DFT (r2SCAN) run on Hf10MnSb5 [#97] finished: E_form = -0.52 eV atom⁻¹
DFT (PBEsol) run on SrSn2Bi [#123] finished: E_form = -0.47 eV atom⁻¹
r²SCAN+U run on NaCePuCl6 [P42nm] finished: E_form = -2.41 eV atom⁻¹
DFT (r2SCAN) run on CaHfF6 [Cmme] finished: E_form = -4.15 eV atom⁻¹
DFT (PBEsol) run on InGa3N3As [#156] finished: E_form = -0.14 eV atom⁻¹
DFT (r2SCAN) run on GdTeI [#59] finished: E_form = -1.64 eV atom⁻¹
r²SCAN+rVV10+SOC run on SrPb4Se2S3 [Immm] finished: E_form = -0.95 eV atom⁻¹
r²SCAN+D3(BJ) run on Ta2ReS3Se3 [#8] finished: E_form = -0.97 eV atom⁻¹
r²SCAN+rVV10 run on TiSbTe4 [P3] finished: E_form = -0.45 eV atom⁻¹
DFT (r2SCAN) run on BaPd3In2 [#63] finished: E_form = -0.65 eV atom⁻¹
DFT (r2SCAN) run on La3ScAl8 [#160] finished: E_form = -0.50 eV atom⁻¹
DFT (r2SCAN) run on Mn3Pt4Zn [#47] finished: E_form = -0.72 eV atom⁻¹
DFT (r2SCAN) run on RbLiPdF6 [#149] finished: E_form = -2.29 eV atom⁻¹
DFT (r2SCAN) run on PtCu4 [I4/m] finished: E_form = -0.11 eV atom⁻¹
hybrid DFT (HSE06) run on Sc2ZrGaC [#123] finished: E_form = -0.78 eV atom⁻¹
DFT (r2SCAN) run on Na3LaO3 [P-31m] finished: E_form = -2.10 eV atom⁻¹
AM05 run on RhNiCuSn [#216] finished: E_form = -0.25 eV atom⁻¹
vdW-DF-cx run on MoSeTe [R3m] finished: E_form = -0.46 eV atom⁻¹
DFT (r2SCAN) run on Zr31InGa16 [#42] finished: E_form = -0.53 eV atom⁻¹
vdW-DF-C09 run on ordered Al2Te1.5Se1.5 [#8] finished: E_form = -0.64 eV atom⁻¹
SevenNet-l3i5 (machine-learned potential) run on MgLu2HfO6 [#146] finished: E_form = -3.42 eV atom⁻¹
DFT (r2SCAN) run on CaLaRh4Sn2 [#187] finished: E_form = -0.65 eV atom⁻¹
r²SCAN+rVV10 run on C4H10N8NiS2 [#15] finished: E_form = -0.22 eV atom⁻¹
DFT (r2SCAN) run on Rb2KThF8 [I-4m2] finished: E_form = -3.35 eV atom⁻¹